[rigid-ion Morse (force field)] ZrGeO4 [I41/amd]: cell volume = 283.5 Å³, number of atoms in the cell = 24
[PBEsol] GaCuTi2 [P4/mmm]: cell volume = 57.64 Å³, number of atoms in the cell = 4, volume per atom = 14.41 Å³
[r2SCAN] ThPd3 [Pm-3m]: cell volume (Z = 1) = 73.96 Å³
[PBE] TaLiO3 [Cmcm]: cell volume (Z = 4) = 288.5 Å³, volume per atom = 14.42 Å³
[r²SCAN+U] CrMnSr2O6 [Cm]: cell volume = 470.0 Å³, number of formula units Z = 4
[r2SCAN] Lu3Hf2N4 [P-3m1]: cell volume (Z = 1) = 125.7 Å³, volume per atom = 13.97 Å³
[MACE-MPA-0 (machine-learned potential)] Ru6Co [R-3m]: cell volume (hexagonal axes) = 286.6 Å³, number of atoms in the cell = 21
[r2SCAN] GaAu [P63/mmc]: cell volume = 74.77 Å³, number of atoms in the cell = 4